Computed values

With the study of a defect (r²SCAN, against HSE06's band edges), we obtain for the point defect Alᵢ in Y₃Si₆N₁₁ (space group P4bm) a defect's formation energy in mid-gap, under the growth that favours it of 2.91 eV and an interstitial's formation energy in mid-gap, from its element of 1.91 eV.

Calculations on Tl₂AlTi(AsO₄)₃ (space group P2₁3) with r2SCAN yield a net moment of 0.0 μB per atom.